Calculated properties

Q: What does r2SCAN meta-GGA give for AsNaTe2 (R-3m) (carriers: holes, per-atom: 0.1)?
A: The superconducting critical temperature T_c at a hole concentration of 0.1 per atom in r2SCAN is 1.0 K, the r2SCAN-based critical temperature for superconductivity in anisotropic theory under p-type doping of 0.1 holes per atom is 1.1 K, the e-ph coupling parameter for 0.1 doped holes per atom using the r²SCAN functional is 0.50 and the logarithmic average phonon frequency ω_log at 0.1 holes per atom in r2SCAN is 7.9 meV.